{"formula": "tetragonal Ti2SiGeO8", "sg": "I-4m2, #119", "case": "lattice fixed to that of Hf2SiGeO8", "xc": "DFT-HSE06", "theoretical band gap [eV]": 3.85}
{"formula": "ZnCrF6", "sg": "R-3", "case": "+2.4% uniaxial strain along [0001]", "xc": "HISS", "net moment [μB per atom]": 0.25}
{"formula": "non-crystalline silicon-carbon-nitrogen-hydrogen (64 at.% Si, 20 at.% C, 8 at.% N and 8 at.% H, mass density 2.433 g cm⁻³)", "xc": "r2SCAN+rVV10", "remark": "a learned potential made the glass", "electronic dielectric constant": 12.4, "static dielectric constant": 15.9}
{"formula": "triclinic Mg4TiN4", "sg": "P-1, #2", "case": "N(i) center", "xc": "DFT-HSE06", "remark": "further charges may be stable", "transition level above valence band (0/-1) [eV]": 1.93, "transition level below conduction band (0/-1) [eV]": 0.85}
{"formula": "hexagonal ScAs", "sg": "P63/mmc, #194", "xc": "DFT-r2SCAN", "density [g/cm³]": 4.695, "mean distance to the nearest neighbour [Å]": 2.769, "lattice constant a [Å]": 3.852, "lattice constant c [Å]": 6.599, "mean distance from the As site to its 6 nearest neighbours [Å]": 2.769}
{"formula": "α-CoV2O6", "sg": "C2/m, #12", "case": "gap: HSE06, wavelength: 285, period: 115, width: 34, height: 172", "xc": "r2SCAN+U with the gap of HSE06, with independent particles", "film's refractive index n at 285 nm": 3.24, "film's extinction coefficient k at 285 nm": 0.97}
{"formula": "P-3m1 Pr2O2S(0001) on Fd-3m Ge(111)", "xc": "r2SCAN+rVV10", "shortest distance across [Å]": 3.30}
{"formula": "tetragonal TlHBr2", "sg": "I4/mcm, #140", "case": "(1 0 0)-oriented surface, 14.7 Å thin film", "xc": "DFT (LDA)", "surface ionization energy [eV]": 6.38}
{"formula": "monoclinic C6H2Cl3OTl", "sg": "C2/c, #15", "xc": "r2SCAN+rVV10", "mean Bader basin volume (Tl) [Å³]": 28.9, "mean Bader basin volume (H) [Å³]": 6.0, "mean Bader basin volume (C) [Å³]": 9.4, "mean Bader basin volume (O) [Å³]": 14.1, "mean Bader basin volume (Cl) [Å³]": 27.6}
{"formula": "monoclinic GdBi7MnGe7Te20", "sg": "Cm, #8", "xc": "r2SCAN+rVV10", "energy of formation [eV per atom]": -0.28}
{"formula": "hexagonal Ni2HfSn", "sg": "P63/mmc, #194", "xc": "DFT-r2SCAN", "mean interband ε2 from 800 to 2500 nm": 24}
{"formula": "hexagonal Rb2Zn2AsP", "sg": "P-6m2, #187", "case": "Gd(Zn) center, Wyckoff 1c, x = 1/3, y = 2/3, z = 0", "xc": "r2SCAN+rVV10 with HSE06 band edges", "remark": "further charges may be stable; 4f levels left out", "transition level above valence band (+1/0) [eV]": 0.76, "transition level below conduction band (+1/0) [eV]": 0.42}